Simulation summary

We ran r2SCAN on FeMoO4F (space group C2/c, monoclinic) and found that its largest altermagnetic band splitting is 0.33 eV, its mean altermagnetic spin-splitting energy ⟨ΔE⟩ is 0.070 eV and its stabilization energy of the best altermagnetic state over the best non-altermagnetic state is 4.2 meV per magnetic atom.